Calculated properties

[r²SCAN+U] tantalum vanadium oxide (TaVO4) [C2/m]: field gradient Vzz (Ta) = 6.18 ×10²¹ V/m², field gradient's asymmetry (Ta) = 0.69, quadrupole coupling size (Ta) = 474 MHz, highest NQR line (Ta) = 96.4 MHz, field gradient Vzz (V) = -7.67 ×10²¹ V/m², field gradient's asymmetry (V) = 0.33